barium copper tungsten oxide Ba2CuWO6 in I4/mmm, (112) surface plane, terminated by a half-occupied layer of O over O and Ba2CuWO2 by r²SCAN → surface energy 0.85 J/m2
ordered MgSe0.5S0.5 (10-11) surface in R-3m, terminated by a half-occupied layer of S over Mg by r²SCAN → tensile surface stress averaged over directions 0.0 N/m